First-principles data

GaN, doped with 10^17 cm⁻³ Zn, grown at 980 °C with anion share 1 by r2SCAN -> Fermi level at 300 K 0.225 eV
AlN grown in a hydrogen ambient (10^0 bar, 650 °C, anion share 1) with Mg at a doping level of 10^17.9 cm⁻³ by r2SCAN (remark: hydrogen from H2 or its compound with the anion, whichever gives it the lower chemical potential) -> Fermi level at 300 K 0.213 eV, acceptor level 0.309 eV, log10 of the compensating charge per cm³ 14.73